Crystal  Symmetry  Case  experimental value  Functional  Remark  Result
MoSi2Ti3  P-3m1, trigonal  -  -  PBEsol  -  heat of formation -0.63 eV per atom
BaLa2S5Zn  I4/mcm, tetragonal  La-site Zr (Zr(La))  -  r²SCAN with HSE06 band edges  -  (+/0) thermodynamic transition level above the valence band edge 1.65 eV; (+/0) thermodynamic transition level below the conduction band edge 0.68 eV
Ca3OSi  Imma, orthorhombic  Si monovacancy (V(Si)), in the growth limit that most favours this defect  -  r²SCAN with HSE06 band edges  further charges may be stable  E_f(q = +3, E_F = E_VBM) 1.21 eV; E_f(q = +2, E_F = E_VBM) 0.61 eV; E_f(q = +1, E_F = E_VBM) 1.19 eV; E_f(q = 0, E_F = E_VBM) 1.77 eV
IrSn2/β-Ga2O3(001)  -  -  -  r²SCAN with HSE06 band edges  this method failed its lab check  Schottky barrier height for electrons 1.09 eV; Schottky barrier height for holes 3.09 eV
zinc-blende CSi  -  -  formation enthalpy -62.7 kJ/mol (3C, 298 K)  B3LYP  -  heat of formation -0.21 eV per atom
Br3ClI2Rb2W  Fmm2, orthorhombic  -  -  r2SCAN  -  lattice parameter a 10.97 Å; length of lattice vector b 10.99 Å; lattice parameter c 10.45 Å; crystal density 4.657 g/cm³; average nearest-neighbour interatomic distance 2.821 Å; min. Rb–1NN distance 3.788 Å
high-pressure clinoenstatite (MgO3Si)  C2/c, monoclinic  at 8 GPa  MgO3Si (enstatite (orthorhombic), Pbca) at ambient pressure: density 3.18 g/cm³ (293 K)  HSE06  -  lattice parameter a 9.210 Å; length of lattice vector b 8.638 Å; lattice parameter c 4.910 Å; crystal density 3.485 g/cm³; average nearest-neighbour interatomic distance 1.682 Å; min. Mg–1NN distance 1.982 Å
Au2Cs4PSb  Amm2, orthorhombic  -  -  PET-OMat-S+D3(BJ) (machine-learned potential)  -  B_0 15 GPa
BrGaI2Sn  Cmcm, orthorhombic  -  -  r²SCAN+rVV10  -  mean atomic volume 35.0 Å3/atom
Hg2P2O7·2H2O  P-1, triclinic  p-type transport  -  r²SCAN+SOC  The holes are so heavy that they may hop rather than move in bands, which the calculation assumes  S at carrier concentration 1e+18 cm⁻³ and T = 300 K 746 μV/K; S at carrier concentration 1e+19 cm⁻³ and T = 300 K 548 μV/K; S at carrier concentration 1e+20 cm⁻³ and T = 300 K 348 μV/K; S at carrier concentration 1e+21 cm⁻³ and T = 300 K 140 μV/K
Na2PtH6  Fm-3m  interstitial Li  -  r²SCAN with HSE06 band edges  -  ZPL energy for hole capture by the 0 charge state 4.39 eV; lattice reorganization energy λ (h⁺ capture, initial q = 0) 0.48 eV; ⟨ħω⟩ (h⁺ capture, initial q = 0) 152 meV; Huang–Rhys factor S (lower bound, hole capture, q = 0) 3.2; classical barrier for nonradiative hole capture in charge state 0 7.92 eV; PL peak position for radiative hole capture by the 0 charge state 3.91 eV
Cl2Pb5Se4  C2/m, monoclinic  -  -  r²SCAN+rVV10  -  crystal density 6.98 g/cm³; E_hull (compound itself excluded from the hull) 53 meV atom⁻¹; crystal binding energy relative to isolated atoms 3.46 eV per atom